[DFT-r2SCAN] Ruddlesden-Popper Ba2ZrO4: temperature coefficient of the band gap at 300 K = -0.39 meV/K, zero-point renormalization of the band gap = -431 meV, ΔE_g at 300 K relative to the static-lattice gap = -483 meV, change in band gap from 0 to 300 K = -52 meV, average electronic contribution to the dielectric constant = 4.20
[DFT-r2SCAN] orthorhombic CZSiS: implicit (volume expansion) part of the temperature derivative of the energy gap at 300 K = -0.12 meV/K, lattice expansion contribution to the zero-point renormalization of the band gap = -31 meV, thermal expansion (TE) correction to the static-lattice bandgap at 300 K = -49 meV
[DFT-r2SCAN] Al11O15N (space group P1): fixed-lattice el-ph contribution to dE_g/dT at 300 K = -0.64 meV/K, constant-volume zero-point band-gap renormalisation = -844 meV, fixed-lattice el-ph ΔE_g(300 K) including ZPR = -927 meV